Computed values

| Compound | Symmetry | Method | Distance to the convex hull [meV per atom] | Cohesive energy (E$_{coh}$) [eV atom⁻¹] | ρ [g cm⁻³] | Spin-orbit-corrected formation energy per atom [eV atom⁻¹] |
|---|---|---|---|---|---|---|
| RbNpSbO6 | Imma | DFT (r2SCAN) | 0.0 | 5.08 | 5.90 | -2.369 |
| CsNaPuCl$_6$ | P-31c, #163 | r2SCAN+rVV10 | 43 | 3.71 | 3.18 | -2.221 |